Task: estimate the r2SCAN result for the (010) surface plane of CaLa<sub>2</sub>PtO<sub>6</sub> (P2<sub>1</sub>/c, no. 14) (top layer O, then O and La).
Answer: outward displacement of the outermost O atoms relative to the slab centre -0.37 Å

Q: What does r2SCAN give for the (001) surface plane of Pt<sub>5</sub>InP (P4/mmm, no. 123) (top layer a half-occupied layer of P, then 2 Pt)?
A: The outward displacement of the outermost P atoms relative to the slab centre is -0.41 Å.

Q: What does r2SCAN give for the (001) surface of MnP-type MoAs (Pnma) (ending in As over Mo)?
A: The outward displacement of the outermost As atoms relative to the slab centre is 0.05 Å.

Task: estimate the r2SCAN result for the (010) surface plane of Ag<sub>6</sub>BiF<sub>12</sub> (P-1, no. 2) (top layer a half-occupied layer of F, then Ag, a half-occupied layer of F and Ag).
Answer: outward displacement of the outermost F atoms relative to the slab centre -0.19 Å